DFT results

TiTaMoRu (P4mm) | DFT-r2SCAN | average Bader volume of Ti 9.9 Å^3 | average Bader volume of Ta 14.3 Å^3 | average Bader volume of Mo 18.6 Å^3 | average Bader volume of Ru 19.7 Å^3
Mg2MnO4 (#65), temp. 600 K | r²SCAN+U | phonon thermal conductivity 10 W/(m·K) | lattice thermal conductivity κl in the absence of isotopic disorder 10 W/(m·K) | κ_lat (grain size 100 nm) 8.3 W/(m·K) | lattice heat diffusivity 2.8 mm²/s | constant-volume heat capacity 3.67 MJ/(m³ K) | heat-capacity-weighted relative anharmonic linewidth (% of phonon frequency) 2.2
LuMgPO (R-3m) | MACE-MPA-0 (machine-learned potential) (remark: without LO-TO splitting) | ω_max(Γ) 513 cm⁻¹
Heusler DyPd2Sn | DFT-r2SCAN | phonon energy at which the cumulative resistivity at 77 K reaches 50% of its total 3.6 meV
HoIrSn (#189), Mössbauer hyperfine parameters of 119Sn | DFT-r2SCAN | Sn Mössbauer isomer shift with respect to CaSnO3 or SnO2 1.61 mm/s | quadrupole splitting ΔEQ of Sn 0.36 mm/s | Vzz at the Sn nucleus -3.87 ×10²¹ V/m² | EFG asymmetry (Sn) 0.92
P21/c MoO2(10-1) on P-4m2 AlGaAs2(100) [zincblende (110)] | r²SCAN+rVV10 (remark: this method failed a lab check: work of separation) | work of separation 1.03 J/m^2
K4Al2Nb11O20F (#139) | DFT-r2SCAN | magnitude of the Al quadrupole coupling constant 2.14 MHz | highest Al NQR frequency 0.641 MHz | Vzz at the F nucleus 6.78 ×10²¹ V/m² | EFG asymmetry (F) 0.00
Pd6SnSbTe (#107) | DFT-r2SCAN | Pd 4d partial density of states at the Fermi level per eV per Pd atom 0.20 | Sn 5s partial density of states at the Fermi level per eV per Sn atom 0.032 | Sn 5p partial density of states at the Fermi level per eV per Sn atom 0.23 | Sb 5s partial density of states at the Fermi level per eV per Sb atom 0.029 | Sb 5p partial density of states at the Fermi level per eV per Sb atom 0.45 | Te 5s partial density of states at the Fermi level per eV per Te atom 0.021
Hf2CuGa (Fm-3m) | DFT-PBEsol | lowest zone-center optical phonon frequency (negative if imaginary) 107.4 cm⁻¹ | electron-phonon coupling constant λ 0.201 | electron mean free path at 300 K 7.906 nm
Nb2Re2S7Te (#6), ε = +1.5% along [010], all other strain components zero | HSE06+D3 | average nearest-neighbor distance 2.409 Å | shortest bond length from Re to its first coordination sphere 2.370 Å | maximum distance from Re to its first-shell neighbors 2.659 Å
CaIn2S4 (#66), free holes | HSE06+SOC | peak τ-scaled power factor σS²/τ at 300 K 14 ×10¹⁰ W/(m K² s) | peak τ-scaled power factor σS²/τ at 600 K 29 ×10¹⁰ W/(m K² s) | peak τ-scaled power factor σS²/τ at 900 K 44 ×10¹⁰ W/(m K² s)
Cd5Al2Te8 (#119) | r²SCAN+rVV10 | calculated electronic band gap 1.60 eV
As2Se3 (C2/m) | r²SCAN and r²SCAN+rVV10 | optical permittivity ε_opt 17.5 | vibrational part of the static dielectric constant 44.6 | refractive index (RI) 4.19 | optical birefringence 1.481 | electronic zero-frequency reflectivity R(0) 0.377 | electronic polarizability 24.4 Å³ per formula unit [experimental value: As2Se3 (amorphous): refractive index = 2.7789 (at 10000 nm); As2Se3 (phase not stated): electronic permittivity = 10.5 (along a, 300 K)]
ordered Sn0.2Ge0.8Te (#8) | DFT-PBEsol | lattice parameter along the a axis 7.419 Å | b-axis length 4.206 Å | cell parameter along the c axis 17.43 Å | calculated density 6.449 g/cc | average nearest-neighbor distance 2.859 Å | β (conventional cell) 97.42 °
Sr4Al6MoO16 (#119) | DFT-r2SCAN | Vzz at the Sr nucleus 10.6 ×10²¹ V/m² | EFG asymmetry (Sr) 0.10 | magnitude of the Sr quadrupole coupling constant 77.9 MHz | highest Sr NQR frequency 13.0 MHz | Vzz at the Mo nucleus -2.53 ×10²¹ V/m² | EFG asymmetry (Mo) 0.00
Cs2Cu2Si8O19 (#11) | DFT-HSE06 | largest unsigned sphere-projected magnetic moment among copper sites 0.77 μB
R-3m GeSb2Te4(0001) grown on F-43m InAs(111)A | r²SCAN+rVV10 | work of separation 0.40 J/m^2 | shortest nearest-neighbour distance across the interface 3.14 Å
SrMg2P2O8 (#147) | DFT-PBEsol | formation energy from the elements -2.81 eV/atom
melt-quenched amorphous Zr-W-B-P (19 at.% W, 7 at.% B and 5 at.% P, balance Zr) | DFT-r2SCAN (remark: a learned potential made the glass; this method failed its lab check) | κ_tot at 100 K 1.89 W/(m·K) | κ_tot at 150 K 2.69 W/(m·K) | κ_tot at 200 K 3.45 W/(m·K) | κ_tot at 250 K 4.22 W/(m·K) | κ_tot at 400 K 6.52 W/(m·K) | κ_tot at 500 K 8.07 W/(m·K)
Y2Cu2Sn (#127) | DFT-r2SCAN | ωp 3.93 eV | √⟨v_F²⟩ 4.84 ×10⁵ m/s | ρ0 × λ 17.4 ×10⁻¹⁶ Ω m² | ħω_p,min 2.80 eV | maximum Drude plasma frequency 5.53 eV | ρλ along the most favorable axis 9.70 ×10⁻¹⁶ Ω m²
Na2LiIrCl6 (#146) | DFT-r2SCAN | average electron effective mass 8.30 m_e
Co4(SeO3)3Cl2 (#62) | r²SCAN+U | calculated minimum direct band gap 3.26 eV
LaTeI (#59) | r²SCAN+SOC | electronic band gap at the r2SCAN+SOC level 2.03 eV
Zr4InN (#10) | DFT-r2SCAN | density of electronic states at εF 0.56 per eV per atom